DFT results

formula; symmetry; method; result
skutterudite iridium triarsenide; -; vdW-DF2; volume of the conventional unit cell (32 atoms) 699.2 Å³
tetragonal tantalum monophosphide; #109; r2SCAN meta-GGA; conventional cell volume (Z = 4) 125.9 Å³
RbMo3F6; C2/m; r2SCAN+U; "volume of the conventional unit cell 817.6 Å³; number of formula units Z 4; volume per atom 20.44 Å³"
Ba2Pt7Ga12; P-6; r2SCAN meta-GGA; "conventional cell volume 379.3 Å³; number of formula units Z 1"